{"compound": "Ge(TeO3)2", "space_group": "P21/c", "system": "Pm on Te's site", "method": "r2SCAN with HSE06 band edges", "remark": "further charges may be stable", "unpaired electron count excluding 4f shells at charge +2": 1, "unpaired electron count excluding 4f shells at charge +1": 0.00, "unpaired electron count excluding 4f shells at charge -1": 0.00}
{"compound": "brannerite-type ZnV₂O₆", "space_group": "C2/m, no. 12", "system": "Ho_Zn center", "method": "r2SCAN with HSE06 band edges", "remark": "further charges may be stable", "unpaired electron count excluding 4f shells at charge +1": 0.00, "unpaired electron count excluding 4f shells at charge 0": 1}